Computed values

With r2SCAN with HSE06 band edges, we obtain for an oxygen monovacancy in orthorhombic Zr$_3$O$_3$N$_2$ (Cmcm) (8f site at (0, 0.04, 0.12)) (remark: further charges may be stable) a zero phonon line (hole capture at charge +1) of 2.25 eV.